DFT results

According to r2SCAN+U+rVV10, a (10-1)-oriented Bi3 Cu1 O6 surface (P2/m, monoclinic) has a surface ionization energy of 5.4 eV. At the r²SCAN level, a (10-11)-oriented Ba2 Bi1 Ir1 O6 surface (R-3, rhombohedral) shows a surface ionization energy of 3.0 eV. According to rVV10, an atomically thin sheet of Ag1 P2 Sc1 Se6 (P-31c, trigonal) (1L) has a surface ionization energy of 5.8 eV. According to r²SCAN, an atomically thin sheet of Cl2 Mg1 (+1% in-plane biaxial strain) has an ionization energy of 8.7 eV. According to HSE, a (11-1)-oriented Bi1 Nb1 O4 surface (C2/c, monoclinic) (terminated by O (out of BiO) over Bi (out of BiO) and O, from the bulk band edges) has a surface ionization energy of 6.8 eV. According to r²SCAN, a (011)-oriented Li1 O6 Os1 Sm2 surface (P21/c, monoclinic) (terminated by half a layer of Li over O, from the bulk band edges) (remark: 4f levels left out) has a surface ionization energy of 3.9 eV. At the HSE level, a (100)-oriented Bi1 In2 S4 surface (P4/nnc, tetragonal) (terminated by 2 S over BiIn2, from the bulk band edges) shows a surface ionization energy of 6.7 eV. According to r²SCAN, a (010)-oriented F1 O3 P1 Sr1 surface (P21/c, monoclinic) (terminated by O over O, from the bulk band edges) has a surface ionization energy of 7.7 eV.